Computed values

HgZn₄S₂Te₃ (space group Cm) was studied in Stillinger-Weber (force field) (remark: without LO-TO splitting), where its ω_max(Γ) equals 420 cm-1.

protactinium plutonium sulfide (Pa₂PuS₆) (space group C2/m) was studied in r²SCAN+rVV10, where its Pa 6d electron count per atom (filled states) equals 2.5, its Pa 5f electron count per atom (filled states) equals 1.7, its Pa 5f-band center vs. EF (occupied states) equals -2.06 eV, its Pu 6d electron count per atom (filled states) equals 1.9, its Pu 5f electron count per atom (filled states) equals 5.3 and its Pu 5f-band center vs. EF (occupied states) equals -1.09 eV.

Within r²SCAN+rVV10, C₁₄H₂₀BN (space group P2₁/m) is found to have a conduction-band effective mass of 12.00 m_e.

Within r2SCAN, calcium copper oxide (CaCuO₂) (space group Cmmm) is found to have a net spin moment of 0.00 μB per atom.

SbS (space group P-3m1) was studied in r²SCAN + spin-orbit coupling (remark: The undoped crystal's own electrons and holes change the coefficient by 10 μV/K or more up to 10²⁰ per cm³ at 300 K, up to 10²⁰ at 600 K and up to 10²⁰ at 900 K, and the second set's often at heavier doping and lower temperature too. Those values, of which some even have their sign reversed, hang on the gap, and on giving electrons and holes the same relaxation time. r2SCAN usually makes a gap too narrow. HSE06 gives these bands a gap of 0.05 eV), where its equilibrium electron-hole pair density of the undoped crystal at 300 K equals 2.5e+19 cm⁻³, its equilibrium electron-hole pair density of the undoped crystal at 600 K equals 5.8e+19 cm⁻³ and its equilibrium electron-hole pair density of the undoped crystal at 900 K equals 9.8e+19 cm⁻³.

Within r2SCAN, La₂CuAu₂ intermetallic (space group C2/m) is found to have an ε′(633 nm) of -8.7 and an imaginary part of the relative permittivity at 633 nm of 12.

HfNi3Pt4 (space group I4/mmm) was studied in r²SCAN + spin-orbit coupling, where its mL(Hf) with spins along the a direction equals -0.002 Bohr magnetons.

Within r²SCAN and r²SCAN+rVV10, Mo₂SeS₃ (space group P3m1) is found to have a high-frequency dielectric constant ε∞ of 12.1, a vibrational part of the static dielectric constant of 0.17, a n of 3.48, a birefringence Δn of 1.428, a reflectance R (hν < Eg) of 0.306 and an electronic part of the polarisability (αel) of 21.1 Å³ per formula unit.

CoGe4 (space group P3121) was studied in r2SCAN, where its unscreened Drude plasma energy equals 1.89 eV, its unscreened plasma energy (minimum over polarisation directions) equals 1.25 eV, its lowest plasmon frequency equals 18.12 eV, its absorptance averaged over the solar spectrum in the opaque limit equals 39 %, its fraction of daylight transmitted by a 10-nm-thick film equals 9 % and its hyperbolic spectral bandwidth Δ(ħω) equals 0.00 eV.

Within r2SCAN, Sr₈Ir₂In intermetallic (space group C2/m) (remark: elastically unstable) is found to have a 46 component of the elastic stiffness tensor in Voigt notation of -2.8 GPa.

Within r2SCAN, Yb₅Pb₃ intermetallic (space group P6₃/mcm) is found to have a product of resistivity and electron mean free path along the least favourable axis of 51.5 ×10⁻¹⁶ Ω m² and a transport spin polarisation of 18 %.

Within r2SCAN, SrBaS₂O₈ (space group R-3) (pressure: 5 GPa) is found to have a lowest zone-center optical phonon frequency (negative if imaginary) of 51.57 cm-1.

ZrCaPI (space group R3m) was studied in PBEsol, where its volume per atom equals 24.5 A^3/atom.

LaSH (space group P-6m2) was studied in WC, where its elastic stiffness c13 equals 37.56 GPa, its elastic stiffness c33 equals 169.3 GPa, its elastic stiffness c44 equals 47.63 GPa, its Poisson's ratio νH in the Hill approximation equals 0.241, its longitudinal wave velocity of the polycrystalline aggregate equals 5.453 km s⁻¹ and its aggregate shear-wave velocity VS equals 3.183 km s⁻¹.

Within B1WC, LiSnNO (space group R3m) is found to have a calculated VBM–CBM gap of 2.11 eV.

YMg2Au2 (space group P21/m) was studied in r2SCAN, where its average Bader charge of Y equals 1.72 e, its average Bader charge of Mg equals 1.46 e and its average Bader charge of Au equals -2.32 e.